First-principles data

DFT-r2SCAN run on ZrNb14W [Cmmm, no. 65] finished: states at the Fermi level per eV per atom of its element (Zr 4d) = 1.37, states at the Fermi level per eV per atom of its element (Nb 4d) = 1.18, states at the Fermi level per eV per atom of its element (W 5d) = 0.71
DFT-r2SCAN run on Y3HfP4 [Cmmm, no. 65] finished: states at the Fermi level per eV per atom of its element (Y 4d) = 0.24, states at the Fermi level per eV per atom of its element (Hf 5d) = 0.43, states at the Fermi level per eV per atom of its element (P 3p) = 0.077
DFT-r2SCAN run on ScPt2Ga [I4/mmm, no. 139] finished: states at the Fermi level per eV per atom of its element (Sc 3d) = 0.19, states at the Fermi level per eV per atom of its element (Pt 5d) = 0.12, states at the Fermi level per eV per atom of its element (Ga 4s) = 0.013, states at the Fermi level per eV per atom of its element (Ga 4p) = 0.18
DFT-r2SCAN run on Er4PdGa12 [Im-3m, no. 229] finished: states at the Fermi level per eV per atom of its element (Er 5d) = 0.20, states at the Fermi level per eV per atom of its element (Pd 4d) = 0.072, states at the Fermi level per eV per atom of its element (Ga 4s) = 0.048, states at the Fermi level per eV per atom of its element (Ga 4p) = 0.11
r²SCAN+U run on SrMn2O6 [P-31m, no. 162] finished: states at the Fermi level per eV per atom of its element (Sr 4d) = 0.043, states at the Fermi level per eV per atom of its element (Mn 3d) = 0.41, states at the Fermi level per eV per atom of its element (O 2p) = 0.49
DFT-r2SCAN run on La6Ni6P17 [I-43m] finished: states at the Fermi level per eV per atom of its element (La 5d) = 0.29, states at the Fermi level per eV per atom of its element (La 4f) = 0.030, states at the Fermi level per eV per atom of its element (Ni 3d) = 0.32, states at the Fermi level per eV per atom of its element (P 3p) = 0.096
DFT-r2SCAN run on Y2Pd3Al [P63/mmc, no. 194] finished: states at the Fermi level per eV per atom of its element (Y 4d) = 0.71, states at the Fermi level per eV per atom of its element (Pd 4d) = 0.24, states at the Fermi level per eV per atom of its element (Al 3p) = 0.87
DFT-r2SCAN run on CaY2Zn2 [P4/mbm] finished: states at the Fermi level per eV per atom of its element (Ca 3d) = 0.59, states at the Fermi level per eV per atom of its element (Y 4d) = 1.28, states at the Fermi level per eV per atom of its element (Zn 3d) = 0.012
DFT-r2SCAN run on Y8C3OS3 [R-3m, no. 166] finished: states at the Fermi level per eV per atom of its element (Y 4d) = 0.53, states at the Fermi level per eV per atom of its element (C 2p) = 0.079, states at the Fermi level per eV per atom of its element (O 2p) = 0.014, states at the Fermi level per eV per atom of its element (S 3p) = 0.046
DFT-r2SCAN run on LaMn2Ir3 [P6/mmm, no. 191] finished: states at the Fermi level per eV per atom of its element (La 5d) = 0.22, states at the Fermi level per eV per atom of its element (La 4f) = 0.082, states at the Fermi level per eV per atom of its element (Mn 3d) = 0.45, states at the Fermi level per eV per atom of its element (Ir 5d) = 0.53
r²SCAN+U run on Mn5In3O12 [P1, no. 1] finished: states at the Fermi level per eV per atom of its element (Mn 3d) = 0.27, states at the Fermi level per eV per atom of its element (In 5s) = 0.005, states at the Fermi level per eV per atom of its element (In 5p) = 0.006, states at the Fermi level per eV per atom of its element (O 2p) = 0.093
DFT-r2SCAN run on La2Ni4CuB4 [C2/m, no. 12] finished: states at the Fermi level per eV per atom of its element (La 5d) = 0.54, states at the Fermi level per eV per atom of its element (La 4f) = 0.067, states at the Fermi level per eV per atom of its element (Ni 3d) = 0.53, states at the Fermi level per eV per atom of its element (Cu 3d) = 0.063, states at the Fermi level per eV per atom of its element (B 2p) = 0.23
DFT-r2SCAN run on Cr2Co5Ni4 [C2/m, no. 12] finished: states at the Fermi level per eV per atom of its element (Cr 3d) = 1.02, states at the Fermi level per eV per atom of its element (Co 3d) = 0.83, states at the Fermi level per eV per atom of its element (Ni 3d) = 0.63
DFT-r2SCAN run on Ti2Pd2Sn [R-3m, no. 166] finished: states at the Fermi level per eV per atom of its element (Ti 3d) = 0.75, states at the Fermi level per eV per atom of its element (Pd 4d) = 0.23, states at the Fermi level per eV per atom of its element (Sn 5s) = 0.010, states at the Fermi level per eV per atom of its element (Sn 5p) = 0.16
DFT-r2SCAN run on Mg2Ni2Ga [Immm, no. 71] finished: states at the Fermi level per eV per atom of its element (Ni 3d) = 0.46, states at the Fermi level per eV per atom of its element (Ga 4s) = 0.070, states at the Fermi level per eV per atom of its element (Ga 4p) = 0.55
DFT-r2SCAN run on Sr2Ir3ZnSn4 [P-4m2, no. 115] finished: states at the Fermi level per eV per atom of its element (Sr 4d) = 0.53, states at the Fermi level per eV per atom of its element (Ir 5d) = 0.77, states at the Fermi level per eV per atom of its element (Zn 3d) = 0.013, states at the Fermi level per eV per atom of its element (Sn 5s) = 0.044, states at the Fermi level per eV per atom of its element (Sn 5p) = 0.50
DFT-r2SCAN run on La3Fe7Ga2 [R-3m, no. 166] finished: states at the Fermi level per eV per atom of its element (La 5d) = 0.48, states at the Fermi level per eV per atom of its element (La 4f) = 0.072, states at the Fermi level per eV per atom of its element (Fe 3d) = 0.58, states at the Fermi level per eV per atom of its element (Ga 4s) = 0.025, states at the Fermi level per eV per atom of its element (Ga 4p) = 0.19
DFT-r2SCAN run on Ca2MgAu7 [P-4m2, no. 115] finished: states at the Fermi level per eV per atom of its element (Ca 3d) = 0.33, states at the Fermi level per eV per atom of its element (Au 5d) = 0.066
DFT-r2SCAN run on AgPd4Se8 [F-43m, no. 216] finished: states at the Fermi level per eV per atom of its element (Ag 4d) = 0.055, states at the Fermi level per eV per atom of its element (Pd 4d) = 0.43, states at the Fermi level per eV per atom of its element (Se 4p) = 0.45
DFT-r2SCAN run on BaGa2Ge2 [Cmcm] finished: states at the Fermi level per eV per atom of its element (Ba 5d) = 0.068, states at the Fermi level per eV per atom of its element (Ga 4s) = 0.014, states at the Fermi level per eV per atom of its element (Ga 4p) = 0.11, states at the Fermi level per eV per atom of its element (Ge 4s) = 0.019, states at the Fermi level per eV per atom of its element (Ge 4p) = 0.086
DFT-r2SCAN run on Y2Mn5Co12 [R-3m, no. 166] finished: states at the Fermi level per eV per atom of its element (Y 4d) = 0.27, states at the Fermi level per eV per atom of its element (Mn 3d) = 0.23, states at the Fermi level per eV per atom of its element (Co 3d) = 0.40
DFT-r2SCAN run on Y5Pt2Au2 [Cmce, no. 64] finished: states at the Fermi level per eV per atom of its element (Y 4d) = 0.94, states at the Fermi level per eV per atom of its element (Pt 5d) = 0.11, states at the Fermi level per eV per atom of its element (Au 5d) = 0.066
DFT-r2SCAN run on Cu6Zn2Ga [C2/m] finished: states at the Fermi level per eV per atom of its element (Cu 3d) = 0.087, states at the Fermi level per eV per atom of its element (Zn 3d) = 0.009, states at the Fermi level per eV per atom of its element (Ga 4s) = 0.076, states at the Fermi level per eV per atom of its element (Ga 4p) = 0.47
DFT-r2SCAN run on CaAg2Sn [Fm-3m, no. 225] finished: states at the Fermi level per eV per atom of its element (Ca 3d) = 0.29, states at the Fermi level per eV per atom of its element (Ag 4d) = 0.029, states at the Fermi level per eV per atom of its element (Sn 5s) = 0.019, states at the Fermi level per eV per atom of its element (Sn 5p) = 0.28